TiNbB (Cmcm), (150) surface; r²SCAN; work function: 4.54 eV
Co2TaGe (I4/mmm, No. 139), (111) face; r²SCAN; work function: 4.25 eV
D019 Mg3Sn, (0001) face, outermost layer Mg3Sn, subsurface Mg3Sn; r²SCAN; work function: 3.66 eV
TiV3O9 (C2/c), (110) surface, ending in O over O, O and V; r²SCAN; work function: 6.26 eV